Calculated properties

formula  space group  functional  result
AgZnGaSe3  Cm  MACE-MPA-0 (machine-learned potential)  unit cell volume (Z = 2) 301.9 Å³; volume per atom 25.16 Å³
La4NiO8  Cmmm  PET-OMat-S (machine-learned potential)  cell volume 362.8 Å³; number of atoms in the cell 26; volume per atom 13.95 Å³
SnGe3S2TeSe  Cm  DFT-PBEsol  unit cell volume 726.6 Å³; number of formula units Z 4
CaYPS  R3m  PET-OMat-S (machine-learned potential)  volume of the unit cell (hexagonal axes) 281.0 Å³; number of atoms in the cell 12; volume per atom 23.42 Å³
Ag2BaTe2  Pnma  DFT (r2SCAN)  cell volume V 607.8 Å³; number of atoms in the cell 20; volume per atom 30.39 Å³
Zn7Al3  C2/m  DFT (r2SCAN)  cell volume (20 atoms) 299.3 Å³
SiSn  Imm2  revPBE  volume of the unit cell (20 atoms) 570.6 Å³
Ta2WMo  P4mm  DFT-PBEsol  unit cell volume 65.80 Å³; number of atoms in the cell 4
Zn2STe  P-4m2  PET-OMat-S (machine-learned potential)  volume of the unit cell 98.73 Å³; number of formula units Z 1; volume per atom 24.68 Å³
TaI2Cl2  Immm  r2SCAN+D4  unit cell volume (Z = 4) 621.6 Å³
CsRb3Au7Sn2  R3m  DFT-PBEsol  conventional cell volume (hexagonal axes) 1169 Å³; number of formula units Z 3
SrHI  P4/nmm  r2SCAN+rVV10  unit cell volume (6 atoms) 155.2 Å³